W2AgErO8 in C2/m / r²SCAN / heat capacity at constant volume (50 K): 53 J/(mol K) / heat capacity at constant volume (100 K): 110 J/(mol K) / heat capacity at constant volume (200 K): 186 J/(mol K) / heat capacity at constant volume (298 K): 227 J/(mol K) / heat capacity at constant volume (600 K): 275 J/(mol K) / heat capacity at constant volume (1000 K): 289 J/(mol K)
Cu3BiK2F12 in R-3m / r²SCAN / E_above_hull: 52 meV per atom / cohesive energy Ec: 3.71 eV per atom / density of states at the Fermi level: 0.05 per eV per atom / band-structure Sommerfeld coefficient γ_band: 2.2 mJ/(mol K²) / D_calc: 4.59 g/cc / ΔHf (incl. SOC): -2.217 eV per atom
GaMoNb14 in P4/mmm / r²SCAN / E_above_hull: 39 meV per atom / cohesive energy Ec: 6.21 eV per atom / density of states at the Fermi level: 1.15 per eV per atom / band-structure Sommerfeld coefficient γ_band: 43.4 mJ/(mol K²) / D_calc: 8.60 g/cc
LaMgSb2 in P4/nmm / r2SCAN+rVV10 / E_above_hull: 62 meV per atom / cohesive energy Ec: 3.83 eV per atom / density of states at the Fermi level: 0.35 per eV per atom / band-structure Sommerfeld coefficient γ_band: 3.32 mJ/(mol K²) / D_calc: 6.05 g/cc / ΔHf (incl. SOC): -0.923 eV per atom
Cr2PdPt6 in C2/m / r²SCAN / E_above_hull: 40 meV per atom / cohesive energy Ec: 5.28 eV per atom / density of states at the Fermi level: 1.14 per eV per atom / band-structure Sommerfeld coefficient γ_band: 24.21 mJ/(mol K²) / D_calc: 17.17 g/cc / ΔHf (incl. SOC): -0.250 eV per atom
ULi3O4 in I4/mmm / r2SCAN+U / S_vib(50 K): 9.6 J/(mol K) / S_vib(100 K): 39.2 J/(mol K) / S_vib(200 K): 108.8 J/(mol K) / S_vib(298 K): 168.0 J/(mol K) / S_vib(600 K): 292.0 J/(mol K) / S_vib(1000 K): 390.4 J/(mol K)
SrCa2 in P4/nmm / r²SCAN / E_above_hull: 19 meV per atom / density of states at the Fermi level: 1.13 per eV per atom / band-structure Sommerfeld coefficient γ_band: 7.98 mJ/(mol K²) / D_calc: 1.96 g/cc
Ga3Nb4Ta2C3 in C2/c / r²SCAN / E_above_hull: 4 meV per atom / cohesive energy Ec: 6.68 eV per atom / density of states at the Fermi level: 0.41 per eV per atom / band-structure Sommerfeld coefficient γ_band: 11.6 mJ/(mol K²) / D_calc: 9.43 g/cc / ΔHf (incl. SOC): -0.600 eV per atom